| compound | space group | case | theory | result |
|---|---|---|---|---|
| ScF₃(100) [Pm3̄m] with a Ga₂Te₅(121) [I4/m] overlayer | - | - | r2SCAN+rVV10 | work of separation 0.39 J/m²; shortest distance across 1.96 Å; interface dipole -0.42 eV |
| behoite (Be(OH)₂) | - | holes in the valence band | r2SCAN + spin-orbit coupling | Seebeck coefficient at 600 K (doping 1e+18 per cm³) 848 μV/K; Seebeck coefficient at 600 K (doping 1e+19 per cm³) 650 μV/K; Seebeck coefficient at 600 K (doping 1e+20 per cm³) 453 μV/K; Seebeck coefficient at 600 K (doping 1e+21 per cm³) 266 μV/K |
| BaAg₂RhCl₈ | #2 | - | r2SCAN+rVV10 | magnetic moment 0.07 μB/atom |
| TiAs₂ | #62 | - | r²SCAN | interband ε2 (0.5 eV) 41; interband ε2 (0.75 eV) 34; interband ε2 (1 eV) 24; interband ε2 (1.25 eV) 24; interband ε2 (1.5 eV) 28; interband ε2 (2 eV) 27 |
| Bi2ScS4Br | Pnma | (101) surface | r2SCAN+rVV10 | surface energy 0.25 J/m2 |
| Ti₄TaIn₃ | #139 | - | r²SCAN | mean Bader basin volume (Ti) 12.8 Å³; mean Bader basin volume (Ta) 24.1 Å³; mean Bader basin volume (In) 24.0 Å³ |
| ThP2S6 | P42/m | - | r2SCAN and r2SCAN+rVV10 | electronic permittivity 4.90; ionic permittivity 3.12; refractive index 2.21; birefringence 0.264; reflectance below the gap 0.143; electronic polarisability 31.8 Å³ per formula unit |
| C₂₂H₂₀CoN₆O₁₀ | #2 | - | r2SCAN+rVV10 | calculated band gap 1.23 eV |
| YCuSn2 | P4/nmm | - | r²SCAN | field gradient Vzz (Y) 0.08 ×10²¹ V/m²; field gradient's asymmetry (Y) 0.00; field gradient Vzz (Cu) -0.48 ×10²¹ V/m²; field gradient's asymmetry (Cu) 0.00; quadrupole coupling size (Cu) 2.55 MHz; highest NQR line (Cu) 1.28 MHz |
| Rb₂Co₂PdS₄ | #12 | - | r²SCAN | quadrupole coupling size (S) 8.89 MHz; highest NQR line (S) 4.61 MHz |
| La₂Ni₃ZnSb₄ | #115 | - | r²SCAN | formation energy -0.69 eV/atom |
| SrMgAg | - | (100) film, about 8 Å thick (on the ordered crystal's own axes), with Pt for the outermost Ag | HSE | calculated band gap 0.00 eV |